Task: estimate the r2SCAN result for the 121Sb Mössbauer spectrum of Cr1 Ni1 Sb2 in P-3m1.
Answer: isomer shift against InSb (Sb) 0.51 mm/s, quadrupole coupling (Sb) -3.75 mm/s, field gradient Vzz (Sb) 8.55 ×10²¹ V/m² and field gradient's asymmetry (Sb) 0.00

Q: What does r2SCAN+rVV10 give for the 121Sb Mössbauer spectrum of MnSn2SbTe5 in Cmc21?
A: The isomer shift against InSb (Sb) is -5.06 mm/s, the quadrupole coupling (Sb) is 6.09 mm/s, the field gradient Vzz (Sb) is -13.9 ×10²¹ V/m² and the field gradient's asymmetry (Sb) is 0.05.

Q: What does r2SCAN give for the 121Sb Mössbauer spectrum of Nb2MoSb in Ama2?
A: The isomer shift against InSb (Sb) is 3.51 mm/s, the quadrupole coupling (Sb) is 1.16 mm/s, the field gradient Vzz (Sb) is -2.64 ×10²¹ V/m² and the field gradient's asymmetry (Sb) is 0.35.

Task: estimate the r2SCAN+rVV10 result for the 121Sb Mössbauer spectrum of Ca1 Sb1 Sn2 in P4/mmm.
Answer: isomer shift against InSb (Sb) -1.85 mm/s, quadrupole coupling (Sb) -11.98 mm/s, field gradient Vzz (Sb) 27.3 ×10²¹ V/m² and field gradient's asymmetry (Sb) 0.00

Task: estimate the r2SCAN+rVV10 result for the 121Sb Mössbauer spectrum of Ce6SbS12 in R-3.
Answer: isomer shift against InSb (Sb) -2.81 mm/s, quadrupole coupling (Sb) -0.32 mm/s, field gradient Vzz (Sb) 0.72 ×10²¹ V/m² and field gradient's asymmetry (Sb) 0.06

Task: estimate the r2SCAN result for the 121Sb Mössbauer spectrum of Ti10GeSb6 in P-31m.
Answer: isomer shift against InSb (Sb) 1.97 mm/s, quadrupole coupling (Sb) -4.39 mm/s, field gradient Vzz (Sb) 10.0 ×10²¹ V/m² and field gradient's asymmetry (Sb) 0.83

Task: estimate the r2SCAN+rVV10 result for the 121Sb Mössbauer spectrum of CsSbH2Cl8 in P-1.
Answer: isomer shift against InSb (Sb) 4.72 mm/s, quadrupole coupling (Sb) 1.32 mm/s, field gradient Vzz (Sb) 3.01 ×10²¹ V/m² and field gradient's asymmetry (Sb) 0.97

Task: estimate the r2SCAN+rVV10 result for the 121Sb Mössbauer spectrum of Au2 In1 Sb1 Se4 in P1.
Answer: isomer shift against InSb (Sb) -6.11 mm/s, quadrupole coupling (Sb) 5.32 mm/s, field gradient Vzz (Sb) -12.1 ×10²¹ V/m² and field gradient's asymmetry (Sb) 0.03